Cd3SeS2 (Immm) was studied in HSE06, where its computed lowest direct bandgap equals 0.70 eV and its computed energy gap including spin-orbit interaction equals 0.70 eV. Fr<sub>2</sub>KYF<sub>6</sub> (Fm-3m) was studied in HSE06, where its computed lowest direct bandgap equals 8.39 eV, its computed energy gap including spin-orbit interaction equals 8.09 eV and its computed E<sub>g</sub>^dir (with SOC) equals 8.09 eV. C<sub>10</sub>H<sub>9</sub>ClN<sub>2</sub>O<sub>4</sub> (Pc) was studied in HSE06, where its computed lowest direct bandgap equals 3.73 eV and its computed energy gap including spin-orbit interaction equals 3.72 eV. Be<sub>2</sub>SnGeP<sub>4</sub> (Pmn2<sub>1</sub>) was studied in HSE06, where its computed lowest direct bandgap equals 1.71 eV. TlTaOCl4 (C2) was studied in HSE06, where its computed lowest direct bandgap equals 3.52 eV, its computed energy gap including spin-orbit interaction equals 2.99 eV and its computed E<sub>g</sub>^dir (with SOC) equals 3.41 eV. Within HSE06, C<sub>6</sub>H<sub>6</sub>N<sub>4</sub>S<sub>4</sub> (C2/c) is found to have a computed lowest direct bandgap of 4.42 eV and a computed energy gap including spin-orbit interaction of 4.39 eV. Within HSE06, NaInSnO<sub>4</sub> (Pmc2<sub>1</sub>) is found to have a computed lowest direct bandgap of 3.43 eV and a computed energy gap including spin-orbit interaction of 3.41 eV. Cu<sub>2</sub>ZrBr<sub>6</sub> (C2/m) was studied in r2SCAN+rVV10, where its computed lowest direct bandgap equals 1.84 eV. Within r2SCAN+U, Cs6MnHfO6 (P21) is found to have a computed lowest direct bandgap of 1.78 eV and a computed energy gap including spin-orbit interaction of 1.74 eV. LaSiF<sub>7</sub> (P2<sub>1</sub>/c) was studied in HSE06, where its computed lowest direct bandgap equals 9.89 eV and its computed energy gap including spin-orbit interaction equals 9.80 eV. KHfON (Pca2<sub>1</sub>) was studied in HSE06, where its computed lowest direct bandgap equals 4.30 eV, its computed energy gap including spin-orbit interaction equals 4.30 eV and its computed E<sub>g</sub>^dir (with SOC) equals 4.30 eV. Within HSE06, alpha-MnMoO4-type CrVO4 (C2/m) is found to have a computed lowest direct bandgap of 3.73 eV. Within r2SCAN, LiCa2PuS4 (P2/m) is found to have a computed lowest direct bandgap of 0.73 eV and a computed energy gap including spin-orbit interaction of 0.41 eV. Measurements on CdSnP2 (I-42d) find a band gap of 1.17 eV (chalcopyrite, direct, lowest interband transition A) and a density of 4.85 g/cm³ (chalcopyrite, 298 K, X-ray). chalcopyrite cadmium tin phosphide was studied in HSE06+D3, where its computed lowest direct bandgap equals 1.38 eV, its ρ<sub>calc</sub> equals 4.97 g/cm³ and its formation energy with respect to competing phases equals -31 meV/atom. BaY<sub>2</sub>MnS<sub>5</sub> (I4/mcm) was studied in HSE06, where its computed lowest direct bandgap equals 2.09 eV. Within HSE06, Cs2OsH7 (C2/c) is found to have a computed lowest direct bandgap of 2.28 eV. Zn<sub>5</sub>TeSe<sub>4</sub> (I-4m2) was studied in HSE06, where its computed lowest direct bandgap equals 2.07 eV, its computed energy gap including spin-orbit interaction equals 1.83 eV and its computed E<sub>g</sub>^dir (with SOC) equals 1.83 eV. scandium thiophosphate (ScPS<sub>4</sub>) (P-1) was studied in GW (G0W0 from r2SCAN), where its computed lowest direct bandgap equals 3.49 eV, its quasiparticle weight at the valence band maximum equals 0.76 and its quasi-particle pole strength at the conduction band bottom equals 0.76. Ba<sub>2</sub>BN<sub>2</sub>Cl (I4<sub>1</sub>32) was studied in HSE06, where its computed lowest direct bandgap equals 3.92 eV and its computed energy gap including spin-orbit interaction equals 3.90 eV. Within HSE06, Co<sub>2</sub>AlRh<sub>3</sub>S<sub>8</sub> (R-3m) is found to have a computed lowest direct bandgap of 1.59 eV. Within HSE06, KPd<sub>2</sub>Se<sub>3</sub> (P-3m1) is found to have a computed lowest direct bandgap of 1.29 eV. Within HSE06, RbNaTcF<sub>6</sub> (P-31c) is found to have a computed lowest direct bandgap of 5.91 eV. Within HSE06, Sc<sub>2</sub>CF<sub>2</sub> (P-3m1) is found to have a computed lowest direct bandgap of 2.38 eV and a computed energy gap including spin-orbit interaction of 1.85 eV. B<sub>5</sub>C<sub>6</sub>N<sub>5</sub> (Cc) was studied in HSE06, where its computed lowest direct bandgap equals 1.10 eV.